DFT results

Er$_{3}$Cu$_{3}$Sb$_{4}$ (I$\bar{4}$3d), T = 300 K
functional: DFT (r2SCAN)
50% thermal conductivity accumulation frequency at 100 nm grain size: 45 cm⁻¹
90% thermal conductivity accumulation frequency at 100 nm grain size: 124 cm⁻¹

Sr$_{3}$InP$_{3}$ (Pnma), T = 300 K
functional: r²SCAN+rVV10
50% thermal conductivity accumulation frequency at 100 nm grain size: 54 cm⁻¹
90% thermal conductivity accumulation frequency at 100 nm grain size: 129 cm⁻¹